{"compound": "CdSe₂Zn", "space_group": "P-4m2", "method": "SCAN+rVV10", "remark": "doubtful: it includes the strain energy of another functional's geometry", "mixing energy relative to ZnSe and CdSe in the F-43m structure [meV/atom]": 14.36}